Calculated properties

| Crystal | Space group | System | Theory | Result | expt. |
|---|---|---|---|---|---|
| AgAu2Sn4 | No. 12 | - | r2SCAN meta-GGA | hull distance 42 meV per atom; cohesive energy (E_coh) 3.29 eV atom⁻¹; density of states at the Fermi level 0.35 per eV per atom; unrenormalised electronic heat capacity coefficient 5.74 mJ/(mol K²); density 9.57 g/cm³; SOC-corrected formation energy -0.049 eV atom⁻¹ | - |
| NbAu3 | No. 123 | - | PBEsol+DMFT | electronic specific-heat coefficient γ 6.168 mJ/(mol K²) | - |
| ordered TiFeCoIn0.5Ga0.5 | No. 115 | - | r2SCAN meta-GGA | hull distance 137 meV per atom; cohesive energy (E_coh) 4.39 eV atom⁻¹; density of states at the Fermi level 0.43 per eV per atom; unrenormalised electronic heat capacity coefficient 4.04 mJ/(mol K²); density 7.88 g/cm³ | - |
| Ru3As | No. 223 | on the lattice of Fe3As | PBEsol+DMFT | electronic specific-heat coefficient γ 11.436 mJ/(mol K²) | - |
| CoGa3 IMC | - | - | r2SCAN meta-GGA | relative volume of formation -10.42 %; formation energy (E_form) -75.08 kJ/mol; ΔE vs. competing phases -39.56 kJ/mol | - |
| rock salt SnSe | No. 225 | - | PET-OMAD-S (machine-learned potential) | linear CTE α_avg (300 K) 20.57 ppm/°C; macroscopic Grüneisen parameter at 300 K 2.169; heat capacity Cp at 300 K 51.02 J/(mol K); entropy S at T = 298.15 K 95.92 J/(mol K) | SnSe (Pnma): standard entropy = 86.2 J/(mol K) (298 K); SnSe (α, Pnma): heat capacity = 51.9 J/(mol K) (298.15 K, assessed from calorimetry) |
| GaVO4 | No. 12 | - | a learned potential, harmonic, on a structure that the potential relaxed and DFT didn't | upper-to-lower edge frequency ratio of the lowest phonon band gap (machine-learning potential, 1 if no gap) 1; zero-point vibrational energy (ZPVE) from a machine-learning interatomic potential 76.5 meV per atom; vibrational contribution to the entropy at T = 298 K (ML potential) 102.0 J/(mol K) | - |
| CsAuC2 | No. 123 | - | r2SCAN meta-GGA | lattice vibrational entropy at 50 K 42.4 J/(mol K); lattice vibrational entropy at 100 K 75.6 J/(mol K); lattice vibrational entropy at 200 K 119.2 J/(mol K); lattice vibrational entropy at 298 K 149.6 J/(mol K); lattice vibrational entropy at 600 K 209.2 J/(mol K); lattice vibrational entropy at 1000 K 256.4 J/(mol K) | - |
| CdSiP2 chalcopyrite | - | - | r2SCAN meta-GGA | mean atomic volume Vat (T = 300 K) 21.40 Å3/atom; ρ(300 K) 3.93 g/cm³; static bulk modulus 83 GPa; volumetric elastic modulus at 0 K 82 GPa; volumetric elastic modulus at 300 K 81 GPa; isobaric heat capacity at 300 K 85.6 J/(mol K) | density = 4 g/cm³ (chalcopyrite), bulk modulus = 97 GPa (chalcopyrite) |
| Tl2Te3O7 | P-1 | - | r2SCAN meta-GGA | lattice vibrational entropy at 50 K 70 J/(mol K); lattice vibrational entropy at 100 K 152 J/(mol K); lattice vibrational entropy at 200 K 277 J/(mol K); lattice vibrational entropy at 298 K 370 J/(mol K); lattice vibrational entropy at 600 K 557 J/(mol K); lattice vibrational entropy at 1000 K 703 J/(mol K) | - |
| Ba2AgAu4Ge3 | No. 115 | - | r2SCAN meta-GGA | hull distance 23 meV per atom; cohesive energy (E_coh) 3.73 eV atom⁻¹; density of states at the Fermi level 0.41 per eV per atom; unrenormalised electronic heat capacity coefficient 9.6 mJ/(mol K²); density 9.99 g/cm³; SOC-corrected formation energy -0.514 eV atom⁻¹ | - |
| Zr2Ni3PdIn2 | No. 115 | - | r2SCAN meta-GGA | hull distance 29 meV per atom; cohesive energy (E_coh) 4.78 eV atom⁻¹; density of states at the Fermi level 0.75 per eV per atom; unrenormalised electronic heat capacity coefficient 14.16 mJ/(mol K²); density 8.98 g/cm³ | - |